CaAgP(0001) (P-62m) grown on MoTe2(0001) (P63/mmc) was studied in r2SCAN+rVV10, where its work per unit area to separate the interface into two free surfaces equals 0.495 J/m², its minimum distance across the interface d_min equals 3.19 angstrom and its interfacial dipole energy equals -1.68 eV.

BaHCl(101) (P4/nmm) grown on RuP2(101) (Pnnm) was studied in r2SCAN+rVV10, where its work per unit area to separate the interface into two free surfaces equals 1.12 J/m², its minimum distance across the interface d_min equals 1.70 angstrom and its interfacial dipole energy equals -0.65 eV.

Within r2SCAN+rVV10, V6Si5(110) (Ibam) grown on Sr3V2O8(01-12) (R-3m) (remark: this method failed a lab check: work of separation) is found to have a work per unit area to separate the interface into two free surfaces of 0.99 J/m².

Fm-3m BaO(100) on Pm-3m KZnF3(100) was studied in r2SCAN+rVV10, where its work per unit area to separate the interface into two free surfaces equals 2.31 J/m², its minimum distance across the interface d_min equals 1.97 angstrom and its interfacial dipole energy equals -2.10 eV.

R-3m YOF(0001) on R-3m AgScO2(0001) was studied in r2SCAN+rVV10, where its work per unit area to separate the interface into two free surfaces equals 0.480 J/m², its minimum distance across the interface d_min equals 2.31 angstrom and its interfacial dipole energy equals -0.397 eV.

Within r2SCAN+rVV10, Sn(100) (I41/amd) grown on AlSb(110) (F-43m) (remark: this method failed a lab check: work of separation) is found to have a work per unit area to separate the interface into two free surfaces of 0.735 J/m².

Within r2SCAN+rVV10, YInO3(11-20) (P63cm) grown on CdGeAs2(100) (I-42d) is found to have a work per unit area to separate the interface into two free surfaces of 0.88 J/m², a minimum distance across the interface d_min of 1.80 angstrom and an interfacial dipole energy of -0.39 eV.

CuZn(110) on CeO2(111) (fluorite structure) was studied in r2SCAN+rVV10 (remark: this method failed a lab check: a work of adhesion's change between two substrates), where its reversible work per unit area to separate the interface into two free surfaces equals 1.14 J/m², its adhesion work (no more than twice the surface energy of the metal) equals 1.14 J/m² and its equilibrium wetting angle θeq equals 107 deg.

NdS(100) (Fm-3m) grown on BaZnOS(110) (Cmcm), lattice match 2 was studied in r2SCAN+rVV10 (remark: this method failed a lab check: work of separation), where its work per unit area to separate the interface into two free surfaces equals 1.31 J/m².

Within r2SCAN+rVV10, Cmcm ScSi(010) on Pnnm Zr2Se(100) is found to have a work per unit area to separate the interface into two free surfaces of 1.66 J/m², a minimum distance across the interface d_min of 2.43 angstrom and a contact potential difference V_CPD of -1.28 eV.

Within r2SCAN+rVV10, KI(110) (Fm-3m) grown on BaSnO3(100) (Pm-3m), lattice match 2 is found to have a work per unit area to separate the interface into two free surfaces of 0.633 J/m², a minimum distance across the interface d_min of 2.65 angstrom and an interfacial dipole energy of -0.183 eV.

R-3m B6P(10-11) on I4/mmm Cs2HgO2(001) was studied in r2SCAN+rVV10, where its work per unit area to separate the interface into two free surfaces equals 0.28 J/m², its minimum distance across the interface d_min equals 3.87 angstrom and its interfacial dipole energy equals 2.26 eV.